{"formula": "tetragonal SrLa2S2F4", "sg": "I4/mmm", "xc": "DFT (r2SCAN)", "vibrational free energy (50 K) [meV/atom]": 37, "vibrational free energy (100 K) [meV/atom]": 35, "vibrational free energy (200 K) [meV/atom]": 20, "vibrational free energy (298 K) [meV/atom]": -5, "vibrational free energy (600 K) [meV/atom]": -125, "vibrational free energy (1000 K) [meV/atom]": -342}
{"formula": "hexagonal trititanium aluminide", "sg": "P6_3/mmc", "xc": "DFT (r2SCAN)", "vibrational free energy (50 K) [meV/atom]": 43, "vibrational free energy (100 K) [meV/atom]": 41, "vibrational free energy (200 K) [meV/atom]": 30, "vibrational free energy (298 K) [meV/atom]": 9, "vibrational free energy (600 K) [meV/atom]": -97, "vibrational free energy (1000 K) [meV/atom]": -295}
{"formula": "sodalite-type Sr4Al6O12S", "xc": "DFT (r2SCAN)", "vibrational free energy (50 K) [meV/atom]": 75, "vibrational free energy (100 K) [meV/atom]": 73, "vibrational free energy (200 K) [meV/atom]": 62, "vibrational free energy (298 K) [meV/atom]": 44, "vibrational free energy (600 K) [meV/atom]": -43, "vibrational free energy (1000 K) [meV/atom]": -214}
{"formula": "Pb(SCN)2", "sg": "C2/c", "xc": "r²SCAN+rVV10", "vibrational free energy (50 K) [meV/atom]": 81, "vibrational free energy (100 K) [meV/atom]": 77, "vibrational free energy (200 K) [meV/atom]": 60, "vibrational free energy (298 K) [meV/atom]": 34, "vibrational free energy (600 K) [meV/atom]": -79, "vibrational free energy (1000 K) [meV/atom]": -281}
{"formula": "Cu3MgFe2O8", "sg": "R-3m", "xc": "r²SCAN+U", "vibrational free energy (50 K) [meV/atom]": 65, "vibrational free energy (100 K) [meV/atom]": 64, "vibrational free energy (200 K) [meV/atom]": 57, "vibrational free energy (298 K) [meV/atom]": 42, "vibrational free energy (600 K) [meV/atom]": -40, "vibrational free energy (1000 K) [meV/atom]": -204}
{"formula": "CoAl3O6", "sg": "R3", "xc": "r²SCAN+U", "vibrational free energy (50 K) [meV/atom]": 92, "vibrational free energy (100 K) [meV/atom]": 92, "vibrational free energy (200 K) [meV/atom]": 89, "vibrational free energy (298 K) [meV/atom]": 81, "vibrational free energy (600 K) [meV/atom]": 26, "vibrational free energy (1000 K) [meV/atom]": -100}
{"formula": "monoclinic CuMnInSe3", "sg": "Cm", "xc": "r²SCAN+rVV10", "vibrational free energy (50 K) [meV/atom]": 25, "vibrational free energy (100 K) [meV/atom]": 20, "vibrational free energy (298 K) [meV/atom]": -40, "vibrational free energy (600 K) [meV/atom]": -191, "vibrational free energy (1000 K) [meV/atom]": -452}
{"formula": "monoclinic dicalcium ruthenate", "sg": "P2_1/c", "xc": "DFT (r2SCAN)", "vibrational free energy (50 K) [meV/atom]": 59, "vibrational free energy (100 K) [meV/atom]": 57, "vibrational free energy (200 K) [meV/atom]": 48, "vibrational free energy (298 K) [meV/atom]": 31, "vibrational free energy (600 K) [meV/atom]": -60, "vibrational free energy (1000 K) [meV/atom]": -238}
{"formula": "monoclinic Sr2TiIrO6", "sg": "C2/m", "xc": "DFT (r2SCAN)", "vibrational free energy (50 K) [meV/atom]": 58, "vibrational free energy (100 K) [meV/atom]": 56, "vibrational free energy (200 K) [meV/atom]": 45, "vibrational free energy (298 K) [meV/atom]": 26, "vibrational free energy (600 K) [meV/atom]": -70, "vibrational free energy (1000 K) [meV/atom]": -254}
{"formula": "LiLa2ReO6", "sg": "P21/c", "xc": "DFT (r2SCAN)", "vibrational free energy (50 K) [meV/atom]": 58, "vibrational free energy (100 K) [meV/atom]": 56, "vibrational free energy (200 K) [meV/atom]": 45, "vibrational free energy (298 K) [meV/atom]": 25, "vibrational free energy (600 K) [meV/atom]": -72, "vibrational free energy (1000 K) [meV/atom]": -256}
{"formula": "monoclinic potassium lithium yttrium fluoride", "sg": "P2_1/c", "xc": "DFT (r2SCAN)", "vibrational free energy (50 K) [meV/atom]": 49, "vibrational free energy (100 K) [meV/atom]": 47, "vibrational free energy (200 K) [meV/atom]": 35, "vibrational free energy (298 K) [meV/atom]": 14, "vibrational free energy (600 K) [meV/atom]": -90, "vibrational free energy (1000 K) [meV/atom]": -286}
{"formula": "orthorhombic Cr3BO6", "sg": "Pnma", "xc": "r²SCAN+U", "vibrational free energy (50 K) [meV/atom]": 92, "vibrational free energy (100 K) [meV/atom]": 92, "vibrational free energy (200 K) [meV/atom]": 88, "vibrational free energy (298 K) [meV/atom]": 79, "vibrational free energy (600 K) [meV/atom]": 19, "vibrational free energy (1000 K) [meV/atom]": -111}
{"formula": "trigonal SrZnCoF6", "sg": "P-31c", "xc": "r²SCAN+U", "vibrational free energy (50 K) [meV/atom]": 44, "vibrational free energy (100 K) [meV/atom]": 42, "vibrational free energy (200 K) [meV/atom]": 28, "vibrational free energy (298 K) [meV/atom]": 4, "vibrational free energy (600 K) [meV/atom]": -108, "vibrational free energy (1000 K) [meV/atom]": -315}
{"formula": "Cu2MnGeS4", "sg": "I-42m", "xc": "DFT (r2SCAN)", "vibrational free energy (50 K) [meV/atom]": 38, "vibrational free energy (100 K) [meV/atom]": 35, "vibrational free energy (200 K) [meV/atom]": 18, "vibrational free energy (298 K) [meV/atom]": -9, "vibrational free energy (600 K) [meV/atom]": -132, "vibrational free energy (1000 K) [meV/atom]": -355}
{"formula": "orthorhombic Cu2GeSeS2", "sg": "Imm2", "xc": "DFT (r2SCAN)", "vibrational free energy (50 K) [meV/atom]": 34, "vibrational free energy (100 K) [meV/atom]": 30, "vibrational free energy (200 K) [meV/atom]": 12, "vibrational free energy (298 K) [meV/atom]": -18, "vibrational free energy (600 K) [meV/atom]": -149, "vibrational free energy (1000 K) [meV/atom]": -382}
{"formula": "rhombohedral CrVF6", "sg": "R-3", "xc": "r²SCAN+U", "vibrational free energy (50 K) [meV/atom]": 60, "vibrational free energy (100 K) [meV/atom]": 59, "vibrational free energy (200 K) [meV/atom]": 50, "vibrational free energy (298 K) [meV/atom]": 33, "vibrational free energy (600 K) [meV/atom]": -56, "vibrational free energy (1000 K) [meV/atom]": -231}
{"formula": "α-cristobalite beryllium difluoride", "sg": "P4_12_12", "xc": "DFT (r2SCAN)", "vibrational free energy (50 K) [meV/atom]": 86, "vibrational free energy (100 K) [meV/atom]": 84, "vibrational free energy (200 K) [meV/atom]": 75, "vibrational free energy (298 K) [meV/atom]": 60, "vibrational free energy (600 K) [meV/atom]": -17, "vibrational free energy (1000 K) [meV/atom]": -173}
{"formula": "tetragonal KAlSiS4", "sg": "I-4", "xc": "r²SCAN+rVV10", "vibrational free energy (50 K) [meV/atom]": 48, "vibrational free energy (100 K) [meV/atom]": 45, "vibrational free energy (200 K) [meV/atom]": 29, "vibrational free energy (298 K) [meV/atom]": 5, "vibrational free energy (600 K) [meV/atom]": -108, "vibrational free energy (1000 K) [meV/atom]": -315}
{"formula": "orthorhombic HoGaO3", "sg": "Pnma", "xc": "DFT (r2SCAN)", "vibrational free energy (50 K) [meV/atom]": 63, "vibrational free energy (100 K) [meV/atom]": 62, "vibrational free energy (200 K) [meV/atom]": 53, "vibrational free energy (298 K) [meV/atom]": 36, "vibrational free energy (600 K) [meV/atom]": -52, "vibrational free energy (1000 K) [meV/atom]": -224}
{"formula": "CaBi2O6", "sg": "P-31m", "xc": "DFT (r2SCAN)", "vibrational free energy (50 K) [meV/atom]": 60, "vibrational free energy (100 K) [meV/atom]": 58, "vibrational free energy (200 K) [meV/atom]": 47, "vibrational free energy (298 K) [meV/atom]": 29, "vibrational free energy (600 K) [meV/atom]": -66, "vibrational free energy (1000 K) [meV/atom]": -247}
{"formula": "orthorhombic silver(I) selenate", "sg": "Fddd", "xc": "DFT (r2SCAN)", "vibrational free energy (50 K) [meV/atom]": 55, "vibrational free energy (100 K) [meV/atom]": 50, "vibrational free energy (200 K) [meV/atom]": 30, "vibrational free energy (298 K) [meV/atom]": 2, "vibrational free energy (600 K) [meV/atom]": -121, "vibrational free energy (1000 K) [meV/atom]": -340}
{"formula": "trigonal Ag2Cr2TiS6", "sg": "P-31m", "xc": "DFT (r2SCAN)", "vibrational free energy (50 K) [meV/atom]": 37, "vibrational free energy (100 K) [meV/atom]": 32, "vibrational free energy (200 K) [meV/atom]": 14, "vibrational free energy (298 K) [meV/atom]": -14, "vibrational free energy (600 K) [meV/atom]": -143, "vibrational free energy (1000 K) [meV/atom]": -372}
{"formula": "BaAs2O6", "sg": "C2/c", "xc": "DFT (r2SCAN)", "vibrational free energy (50 K) [meV/atom]": 74, "vibrational free energy (100 K) [meV/atom]": 72, "vibrational free energy (200 K) [meV/atom]": 62, "vibrational free energy (298 K) [meV/atom]": 45, "vibrational free energy (600 K) [meV/atom]": -41, "vibrational free energy (1000 K) [meV/atom]": -208}
{"formula": "tetragonal KPrTe4", "sg": "P4/nbm", "xc": "r²SCAN+rVV10", "vibrational free energy (50 K) [meV/atom]": 17, "vibrational free energy (100 K) [meV/atom]": 9, "vibrational free energy (200 K) [meV/atom]": -22, "vibrational free energy (298 K) [meV/atom]": -65, "vibrational free energy (600 K) [meV/atom]": -240, "vibrational free energy (1000 K) [meV/atom]": -532}